First-principles data

With r²SCAN+rVV10, we obtain for C₄H₁₄N₁₂O₂ (space group P2₁/c) a formation energy per atom of -0.1 eV atom⁻¹.